Ta5Nb4Sn2 intermetallic (space group P-1)
functional: r2SCAN meta-GGA
resistivity times mean free path along worst axis: 25.0 ×10⁻¹⁶ Ω m²

BaMg2Ag2 intermetallic (space group I4/mmm)
functional: r2SCAN meta-GGA
resistivity times mean free path along worst axis: 25.8 ×10⁻¹⁶ Ω m²

Ni2Pt8Ge (space group C2/m)
functional: r2SCAN meta-GGA
resistivity times mean free path along worst axis: 17.6 ×10⁻¹⁶ Ω m²
spin polarisation of current: 23 %

Mn5As (manganese arsenide) (space group C2/m)
functional: r2SCAN meta-GGA
resistivity times mean free path along worst axis: 34.1 ×10⁻¹⁶ Ω m²